First-principles data

| crystal | space group | case | functional | remark | result |
|---|---|---|---|---|---|
| Co₇₄B₂₆ glass (at.%) | - | - | r2SCAN | a learned potential made the glass | harmonic heat capacity (100 K) 0.222 J/(g K); harmonic heat capacity (150 K) 0.320 J/(g K); harmonic heat capacity (200 K) 0.383 J/(g K); harmonic heat capacity (250 K) 0.424 J/(g K); harmonic heat capacity (300 K) 0.451 J/(g K); harmonic heat capacity (400 K) 0.484 J/(g K) |
| yttrium indium oxide (Y₃InO₆) | R3̄, rhombohedral | vacant O site (Va(O)), site 18f at 0.03 0.21 0.4, in the growth that favours it most | r²SCAN with HSE06 band edges | further charges may be stable | formation energy with Fermi level in mid gap 1.89 eV |